Calculated properties

Compound	Space group	Theory	Result
Co2NiPt2	R3m	EAM (force field)	cell volume (hexagonal axes, Z = 3) 179.5 Å³; volume per atom 11.97 Å³
Al2Cu	I4_1/amd	EAM (force field)	unit-cell volume (Z = 4) 177.8 Å³
Mn5FeC2	Pmn2_1	MACE-MPA-0 (machine-learned potential)	conventional cell volume (16 atoms) 145.6 Å³
bunsenite (NiO)	-	HSE06	cell volume V (Z = 4) 72.80 Å³
B2 TiCu	Pm-3m	PBEsol	cell volume V (2 atoms) 28.12 Å³; volume per atom 14.06 Å³
WMo2N3	P63/mmc	r²SCAN	cell volume V 120.6 Å³; number of atoms in the cell 12
MgInAlO4	R3m	PBEsol	cell volume V (hexagonal axes) 235.2 Å³; number of formula units Z 3
Tl2TeSe2	C2/c	r²SCAN+rVV10	unit cell volume (20 atoms) 598.2 Å³
HfZrTi4N6	Cm	PBEsol	unit-cell volume (Z = 2) 243.6 Å³; volume per atom 10.15 Å³
NiAu2Zn	Pmmm	MACE-MPA-0 (machine-learned potential)	unit cell volume (Z = 1) 60.89 Å³
LiLaBi2	P4/nmm	r²SCAN+rVV10	volume of the conventional unit cell 225.8 Å³; number of atoms in the cell 8
Cu2PbSeTe2	Cmc2_1	r²SCAN	cell volume V (Z = 4) 674.4 Å³
LiY2Ir3	P63/mmc	r²SCAN	unit cell volume (12 atoms) 208.7 Å³
MgZn5O6	C2/m	HSE06	cell volume V 232.4 Å³; number of formula units Z 2
TiSi2O6	C222	LDA	unit-cell volume 274.4 Å³; number of formula units Z 2
AgMgInSe3	C222_1	r²SCAN+rVV10	unit cell volume 648.7 Å³; number of formula units Z 4
Ba5Ga5Al	P-6m2	PET-OMAD-S (machine-learned potential)	conventional cell volume (11 atoms) 327.3 Å³
ScPd8Sn2	Immm	r²SCAN	unit cell volume (Z = 2) 368.7 Å³
Ca2Au2PSb	P3m1	SevenNet-l3i5 (machine-learned potential)	unit cell volume (6 atoms) 142.2 Å³
SrCaFe2O5	Cm	r²SCAN+U	cell volume V (36 atoms) 469.4 Å³; volume per atom 13.04 Å³
GeBi2Te4	R-3m	LDA	volume of the unit cell (hexagonal axes, 21 atoms) 650.4 Å³
AgGa(SeO4)2	C2/m	HSE06	unit cell volume 341.3 Å³; number of atoms in the cell 24
Zr4Ag5	I4/mmm	r²SCAN	cell volume V (Z = 2) 359.5 Å³
Ca3Y3Bi2Te4	P-3m1	rev-vdW-DF2	volume of the unit cell (Z = 1) 371.5 Å³
SrCaTi2O6	Fm-3m	PW91	unit-cell volume 476.6 Å³; number of atoms in the cell 40; volume per atom 11.92 Å³
Cu2GeS3	Imm2	PET-MAD-S 1.6 (machine-learned potential)	unit cell volume 219.9 Å³; number of formula units Z 2
SrSiSb	R3	PET-OMAD-S (machine-learned potential)	conventional cell volume (hexagonal axes, Z = 12) 1051 Å³
Ge2P2S6	R-3	r²SCAN+rVV10	volume of the unit cell (hexagonal axes) 663.9 Å³; number of atoms in the cell 30; volume per atom 22.13 Å³
Pt3Sn2Pb	R32	HSE06	unit cell volume (hexagonal axes, 36 atoms) 747.4 Å³
LaGa3O3	P-1	r²SCAN	cell volume V 695.9 Å³; number of formula units Z 6
BaTe3	P-42_1m	PBEsol	conventional cell volume (8 atoms) 263.9 Å³
ReSi	P213	r²SCAN	volume of the conventional unit cell 108.4 Å³; number of formula units Z 4